First-principles data

CsCl-type RuHf / r²SCAN / conventional cell volume (Z = 1) 33.54 Å³ / volume per atom 16.77 Å³
HgCd$_{2}$Te$_{3}$ [Cmc2$_{1}$, #36] / GGA-PBEsol / conventional cell volume 822.8 Å³ / number of formula units Z 4
ordered LiZrIrSn$_{0.5}$Ge$_{0.5}$ [P$\bar{4}$m2, #115] / r²SCAN / conventional cell volume 128.6 Å³ / number of atoms in the cell 8
PbSr$_{2}$ [Pnma, #62] / GGA-PBE / conventional cell volume 478.0 Å³ / number of atoms in the cell 12
Hg$_{2}$SSe [I$\bar{4}$2d, #122] / Stillinger-Weber (force field) / conventional cell volume 425.3 Å³ / number of formula units Z 4 / volume per atom 26.58 Å³
AlGaNP [P3m1, #156] / PET-OMat-S (machine-learned potential) / conventional cell volume 61.73 Å³ / number of formula units Z 1 / volume per atom 15.43 Å³
HfCuIn [P63mc] / r²SCAN / conventional cell volume (Z = 2) 111.4 Å³ / volume per atom 18.56 Å³
B27-TiB / r2SCAN-L / conventional cell volume (Z = 4) 84.56 Å³